Within r2SCAN+rVV10, TiBi (space group P4/nmm) is found to have a V_zz(Ti) of 3.15 ×10²¹ V/m², a titanium electric field gradient (EFG) asymmetry parameter of 0.00, a Ti quadrupolar coupling magnitude of 18.8 MHz, a Ti NQR frequency ν_NQR (highest line) of 4.04 MHz, a V_zz(Bi) of -26.1 ×10²¹ V/m² and a bismuth electric field gradient (EFG) asymmetry parameter of 0.00.
C15H12BrN3O (space group P21) was studied in r2SCAN+rVV10, where its V_zz(O) equals -17.7 ×10²¹ V/m², its oxygen electric field gradient (EFG) asymmetry parameter equals 0.27, its O quadrupolar coupling magnitude equals 11.0 MHz, its O NQR frequency ν_NQR (highest line) equals 3.25 MHz, its V_zz(Br) equals 77.0 ×10²¹ V/m² and its bromine electric field gradient (EFG) asymmetry parameter equals 0.03.
CsInVBr6 (space group P312) was studied in r2SCAN+U+rVV10, where its V_zz(Cs) equals -6.88 ×10²¹ V/m², its cesium electric field gradient (EFG) asymmetry parameter equals 0.00, its Cs quadrupolar coupling magnitude equals 0.571 MHz, its Cs NQR frequency ν_NQR (highest line) equals 0.122 MHz, its V_zz(In) equals 0.48 ×10²¹ V/m² and its indium electric field gradient (EFG) asymmetry parameter equals 0.07.
Within r²SCAN, Y4InAl3 (space group P4/mmm) is found to have a V_zz(In) of -1.08 ×10²¹ V/m², an indium electric field gradient (EFG) asymmetry parameter of 0.00, an In quadrupolar coupling magnitude of 20.1 MHz and an In NQR frequency ν_NQR (highest line) of 3.35 MHz.
SrAu11Sn (space group C2/m) was studied in r²SCAN, where its V_zz(Sr) equals -1.18 ×10²¹ V/m², its strontium electric field gradient (EFG) asymmetry parameter equals 0.69, its Sr quadrupolar coupling magnitude equals 8.67 MHz, its Sr NQR frequency ν_NQR (highest line) equals 1.39 MHz, its V_zz(Sn) equals -13.7 ×10²¹ V/m² and its tin electric field gradient (EFG) asymmetry parameter equals 0.63.
Hf2PtAl3 (space group P63/mmc) was studied in r²SCAN, where its V_zz(Al) equals 1.10 ×10²¹ V/m² and its aluminum electric field gradient (EFG) asymmetry parameter equals 0.38.
YBi2O4At (space group P4/mmm) was studied in r²SCAN, where its V_zz(O) equals 6.61 ×10²¹ V/m², its oxygen electric field gradient (EFG) asymmetry parameter equals 0.77, its O quadrupolar coupling magnitude equals 4.09 MHz, its O NQR frequency ν_NQR (highest line) equals 1.12 MHz, its V_zz(At) equals 34.9 ×10²¹ V/m² and its astatine electric field gradient (EFG) asymmetry parameter equals 0.00.
Bi6AtO12 (space group R-3) was studied in r2SCAN+rVV10, where its V_zz(Bi) equals -21.6 ×10²¹ V/m², its bismuth electric field gradient (EFG) asymmetry parameter equals 0.68, its Bi quadrupolar coupling magnitude equals 220 MHz, its Bi NQR frequency ν_NQR (highest line) equals 35.3 MHz, its V_zz(At) equals -1.33 ×10²¹ V/m² and its astatine electric field gradient (EFG) asymmetry parameter equals 0.00.
FrBaTaS4 (space group P21/m) was studied in r2SCAN+rVV10, where its V_zz(Ta) equals -10.9 ×10²¹ V/m², its tantalum electric field gradient (EFG) asymmetry parameter equals 0.42, its Ta quadrupolar coupling magnitude equals 833 MHz and its Ta NQR frequency ν_NQR (highest line) equals 175 MHz.
Within r2SCAN+rVV10, CaAgBi (space group P6_3mc) is found to have a V_zz(Ca) of 0.48 ×10²¹ V/m², a calcium electric field gradient (EFG) asymmetry parameter of 0.00, a Ca quadrupolar coupling magnitude of 0.478 MHz, a Ca NQR frequency ν_NQR (highest line) of 0.102 MHz, a V_zz(Ag) of 2.18 ×10²¹ V/m² and a silver electric field gradient (EFG) asymmetry parameter of 0.00.
Within r²SCAN, Pd4Ge (space group P-1) is found to have a V_zz(Ge) of 5.43 ×10²¹ V/m², a germanium electric field gradient (EFG) asymmetry parameter of 0.39, a Ge quadrupolar coupling magnitude of 25.7 MHz and a Ge NQR frequency ν_NQR (highest line) of 4.23 MHz.
Within r²SCAN, LaScMg4 (space group Cm) is found to have a V_zz(La) of 23.3 ×10²¹ V/m², a lanthanum electric field gradient (EFG) asymmetry parameter of 0.17, a La quadrupolar coupling magnitude of 116 MHz, a La NQR frequency ν_NQR (highest line) of 24.8 MHz, a V_zz(Sc) of -1.45 ×10²¹ V/m² and a scandium electric field gradient (EFG) asymmetry parameter of 0.56.